Simulation summary

Task: estimate the DFT (r2SCAN) result for the (001) surface of Sr3Cu2Ga4 (C2/m) (ending in Ga over Sr).
Answer: work function 3.61 eV

Task: estimate the DFT (r2SCAN) result for a (011)-oriented surface of orthorhombic molybdenum nickel boride (Ni termination above MoB).
Answer: work function 4.64 eV

Q: What does DFT (r2SCAN) give for a (010)-oriented surface of Eu2Cu(SO4)2(TeO3)2 (P-1) (O termination above O and EuSO2Te)?
A: The work function is 6.71 eV.

Q: What does DFT (r2SCAN) give for a (111)-oriented surface of CaYMnC2 (Pnma)?
A: The work function is 2.63 eV.

Q: What does DFT (r2SCAN) give for a (10-10)-oriented surface of SrAu5 (P6/mmm) (a half layer of Au termination above Au)?
A: The work function is 4.62 eV.

Q: What does DFT (r2SCAN) give for a (01-12)-oriented surface of Ti5Si2C3 MAX phase?
A: The work function is 4.06 eV.

Task: estimate the DFT (r2SCAN) result for a (101)-oriented surface of Ti3FeIr2 (P4/mmm) (film thickness 5.6 Å).
Answer: work function 3.76 eV

Task: estimate the DFT (r2SCAN) result for the (20-1) surface of Sr2InAl3 (Cm) (ending in Sr over Al and Al).
Answer: work function 2.80 eV

Q: What does DFT (r2SCAN) give for a (110)-oriented surface of Fe14GaGe (Cmmm) (Fe3Ga termination above 4 Fe)?
A: The work function is 4.22 eV.

Task: estimate the optB88-vdW result for a sheet of HfTaS3Se (Pm) (number of layers: 3) (remark: doubtful).
Answer: work function 5.38 eV

Q: What does DFT (r2SCAN) give for the (101) surface of LuZrSb (I4/mmm) (ending in Lu over Zr)?
A: The work function is 3.50 eV.

Task: estimate the DFT (r2SCAN) result for a (100)-oriented surface of nickel monophosphide (Cmc2_1) (non-spin-polarized).
Answer: work function 5.12 eV

Task: estimate the DFT (r2SCAN) result for a (112)-oriented surface of ZrPtGe2 (P4/nmm).
Answer: work function 4.46 eV

Task: estimate the DFT (r2SCAN) result for a (001)-oriented surface of SrAu2Al2 (P4/nmm) (Sr termination above Au).
Answer: work function 2.14 eV

Q: What does DFT (r2SCAN) give for the (20-23) surface of CoRu (P63/mmc)?
A: The work function is 4.63 eV.

Q: What does DFT (r2SCAN) give for a (001)-oriented surface of Sc4AgAl3 (Pmmm) (ScAg termination above ScAl)?
A: The work function is 3.75 eV.

Q: What does DFT (r2SCAN) give for the (100) surface of B20 FeGe (P213)?
A: The work function is 4.57 eV.

Q: What does DFT (r2SCAN) give for the (110) surface of Y6Zn23 (Fm-3m) (ending in half a plane of Zn over Y2Zn11)?
A: The work function is 4.16 eV.

Task: estimate the r2SCAN+D3(BJ)-ATM result for a neutral Cl antisite on the Se site (Cl_Se) in a sheet of ScSeCl (supercell of 36 atoms).
Answer: work function 4.57 eV

Q: What does DFT-PBEsol give for the (110) surface of BaSr2Zn (P4/mmm) (5.6 Å film)?
A: The work function is 2.55 eV.

Task: estimate the DFT (LDA) result for a (110)-oriented surface of Sc5Al3 (P4/mmm) (film thickness 6.6 Å).
Answer: work function 3.02 eV

Q: What does DFT (r2SCAN) give for a (110)-oriented surface of PdAu4In2 (Cmmm) (AuIn termination above PdAu)?
A: The work function is 4.28 eV.

Q: What does DFT (r2SCAN) give for a (100)-oriented surface of CaPtGe (P2_13)?
A: The work function is 3.57 eV.

Task: estimate the rev-vdW-DF2 result for a (10-11)-oriented surface of InTe2 (P-3m1).
Answer: work function 5.10 eV